DFT results

trigonal calcium zinc arsenide CaZn₂As₂ [P-3m1, #164], electron transport; HSE06 + spin-orbit coupling; thermopower at 600 K for a doping level of 1e+18 cm⁻³ -602 μV/K; thermopower at 600 K for a doping level of 1e+19 cm⁻³ -405 μV/K; thermopower at 600 K for a doping level of 1e+20 cm⁻³ -215 μV/K; thermopower at 600 K for a doping level of 1e+21 cm⁻³ -67 μV/K
orthorhombic BaLaAgTeS₂ [Cmcm, #63], electron transport; r²SCAN + spin-orbit coupling; thermopower at 900 K for a doping level of 1e+18 cm⁻³ -643 μV/K; thermopower at 900 K for a doping level of 1e+19 cm⁻³ -445 μV/K; thermopower at 900 K for a doping level of 1e+20 cm⁻³ -250 μV/K; thermopower at 900 K for a doping level of 1e+21 cm⁻³ -79 μV/K
Sr2VWO6 [C2/m]; r²SCAN+U; principal EFG component Vzz at the Sr site -1.89 ×10²¹ V/m²; electric field gradient asymmetry η at the strontium nucleus 0.68; magnitude of e²qQ/h at the Sr site 14.0 MHz; highest ν_NQR(Sr) 2.24 MHz; principal EFG component Vzz at the V site -5.94 ×10²¹ V/m²; electric field gradient asymmetry η at the vanadium nucleus 0.30
orthorhombic vanadium telluride VTe₃ [Cmcm, #63]; r²SCAN + spin-orbit coupling; MAE per unit volume 1.05 MJ/m³; magnetic anisotropy ΔE 0.66 meV per magnetic atom
rhombohedral LaAgTeS [R-3m, #166]; r²SCAN + spin-orbit coupling; ratio of electrical conductivity to relaxation time at 900 K without doping 0.00017 ×10¹⁸ per Ω m s
rhombohedral Na₆Ca₃P₄S₁₆ [R3m, #160]; DFT-r2SCAN; computed Eg^dir 2.74 eV
tetragonal yttrium aluminum telluride Y₅AlTe₄ [I4/m, #87]; r²SCAN+rVV10; B0 62 GPa
orthorhombic barium palladium tin antimonide BaPdSnSb [Cmcm, #63]; r²SCAN+rVV10; real part of the relative permittivity at 633 nm -3.1; ε2 at 633 nm 17
amorphous Mo50Si50; DFT-r2SCAN (remark: a learned potential made the glass; not converged); absolute Seebeck coefficient at 300 K 4.0 μV/K
ThICl [P21/m]; r²SCAN+rVV10; electric field gradient asymmetry η at the chlorine nucleus 0.25
tetragonal Rb₂IrCl₂Br₄ [I4/mmm, #139], on the lattice of Cs2IrCl2Br4; BLYP (remark: doubtful: the smearing may have much effect on the result); density of states within about 0.2 eV of the Fermi energy 0.984 states/eV per atom; spin polarisation in the vicinity of the Fermi level -38.77 %; highest spin magnetic moment among all atomic sites 0.381 μ_B
orthorhombic C₆H₄CoN₄O₂ [P2₁2₁2₁, #19]; r²SCAN+rVV10; mean atoms-in-molecules (AIM) charge on Co 1.34 e; mean atoms-in-molecules (AIM) charge on C 0.46 e; mean atoms-in-molecules (AIM) charge on O -1.26 e; mean atoms-in-molecules (AIM) charge on N -0.51 e; mean atoms-in-molecules (AIM) charge on H 0.11 e
CaHfZnSb3 [P21/m]; r²SCAN+rVV10; real part of the relative permittivity at 633 nm 7.9; ε2 at 633 nm 12
tetragonal scheelite bismuth vanadate [I4₁/a, #88], As-for-vanadium substitution, 1 in 4; vdW-DF (remark: doubtful: it includes the strain energy of another functional's geometry); energy of substitution 5.81 eV
hexagonal V₄CP₂ [P-62m, #189], (11-21) surface; DFT-r2SCAN; γ_surf 2.08 J m⁻²
RbRhS2 [R3m]; PET-MAD-S 1.6+D3(BJ) (machine-learned potential); lowest optical phonon frequency at Γ (imaginary shown as negative) 86.30 cm-1